crystal; space group; case; functional; remark; result
Mg3Mn2N4; Cm; -; DFT (r2SCAN); -; "largest site-resolved magnetic moment 2.89 μ_B; magnetization 0.00 T; modulus of the electron spin polarization P(E_F) 100 %; FM stabilisation energy against the most favourable competing order -100 meV per magnetic atom"
NbIr2Zn; I4/mmm; -; DFT (r2SCAN); -; g(E_F) 0.31 per eV per atom
GaSbO4; P21/c; for T = 300 K; DFT (r2SCAN); -; "lattice contribution to the thermal conductivity parallel to a 19 W/(m·K); phonon thermal conductivity along b 17 W/(m·K); c-axis phonon thermal conductivity k_ph 21 W/(m·K)"
Sc2TiCo5Si2; P4/mbm; -; DFT (r2SCAN); -; "ρλ along the worst axis 49.8 ×10⁻¹⁶ Ω m²; degree of spin polarization of the current 100 %"
ScMg2Zn6; P6/mmm; -; DFT (r2SCAN); -; ρλ along the worst axis 13.2 ×10⁻¹⁶ Ω m²
K5Pb24; I-43m; -; DFT (r2SCAN); -; "modulus of rigidity (G) 8.4 GPa; Young modulus 23.2 GPa; Poisson's ratio (μ) 0.38; crystal density 8.89 g/cc; bulk modulus 31.8 GPa; A^U 1.1"
Hf2CuZn; Amm2; -; DFT (r2SCAN); -; E_form -0.16 eV atom⁻¹
TlCoFe2Br8; P1; -; r2SCAN+U+rVV10; -; "EFG V_zz (Tl) -10.1 ×10²¹ V/m²; electric field gradient asymmetry η at the thallium nucleus 0.25; EFG V_zz (Co) 7.89 ×10²¹ V/m²; electric field gradient asymmetry η at the cobalt nucleus 0.12; Co quadrupolar coupling constant C_Q (absolute value) 80.1 MHz; highest nuclear quadrupole resonance frequency of cobalt 17.1 MHz"
AlH5; P2/m; -; hybrid DFT (HSE06); -; "calculated direct band gap 3.35 eV; bandgap calculated with spin–orbit coupling (SOC) 3.29 eV"
TlSbTeO6; P312; (0001) in-plane biaxial strain of -1%; HSEsol; -; calculated minimum vertical band gap 3.355 eV
InTe; C2/m; -; rVV10; -; lowest zone-center optical phonon frequency (negative if imaginary) 28.84 1/cm
BaSr2Pd; Cmcm; -; r2SCAN+rVV10; -; g(E_F) 0.50 per eV per atom
Hf6Cu7Zn16; Fm-3m; -; DFT (r2SCAN); -; "λ at the reflectance dip 550 nm; reflectivity at the dip wavelength 54 %"
LiBaP; P63/mmc; -; HSE06 + spin-orbit coupling; -; "Seebeck tensor component S_aa at 900 K without doping -271 uV/K; c-axis Seebeck coefficient α_c (undoped, T = 900 K) -134 uV/K"
ferroelectric orthorhombic HfO2; -; Si at the Hf position adjacent to the O self-interstitial; hybrid DFT (HSE06); -; "total magnetic moment in charge state +2 0 μ_B; total magnetic moment in charge state +1 1 μ_B; total magnetic moment in charge state 0 0 μ_B; total magnetic moment in charge state -2 0 μ_B"
δ-VN; -; -; B3LYP; -; local spin moment on V 1.35 μ_B
HgBeTe2; I-42d; La on Hg's site; r2SCAN+rVV10 with HSE06 band edges; further charges may be stable; "(+/-) charge transition level above the VBM 1.27 eV; (+/-) charge transition level below the CBM 0.63 eV"
Ba2SrRuO6; I4/m; (001) in-plane biaxial strain of -1%; PET-OMat-S (machine-learned potential); not the ground state; "strain energy per atom 1.797 meV atom⁻¹; average in-plane stress (σ_xx + σ_yy)/2 (tensile > 0) -1.838 GPa"
Sn2Te3; R-3m; atomically thin sheet, 1L nanosheet; rVV10; -; work function Φ 5.09 eV
CsYCuBr5; C2/c; -; r2SCAN+rVV10; -; "number of 5p electrons per cesium atom in filled states 6.0; occupied Cs 5p band center relative to the valence band maximum -8.03 eV; number of 4d electrons per yttrium atom in filled states 1.7; number of 3d electrons per copper atom in filled states 9.9; occupied Cu 3d band center relative to the valence band maximum -0.47 eV; number of 4p electrons per bromine atom in filled states 5.5"
Ag4Bi2O5; Pnna; -; DFT (r2SCAN); -; "mean sound velocity (Debye average) 1.62 km s⁻¹; max. P-wave velocity V_P over all directions 3.54 km s⁻¹; min. single-crystal sound speed (all directions) 1.17 km s⁻¹; longitudinal acoustic impedance of the polycrystalline aggregate 23.7 MRayl; Cahill minimum thermal conductivity κ_min at 300 K 0.48 W/(m·K)"
Pb2HfTiO6; P4/mmm; -; G0W0+BSE; -; "power reflection coefficient at 589 nm 19.67 %; real refractive index (589 nm) 2.594"
Rb3MnO3; P21/c; -; r2SCAN+U; -; "distance between the nearest manganese and oxygen atoms 1.86 Å; distance between the nearest rubidium and oxygen atoms 2.73 Å"
TlHgV2Br8; P1; -; r2SCAN+U+rVV10; -; magnetization 0.089 T